trigonal LiYMgAs$_2$ in P3m1 | HSE06 | mean atomic volume 22 Å3/atom